r²SCAN predicts that AcB6 (Pm-3m) has a middle principal plasma frequency normalised by the highest of 1.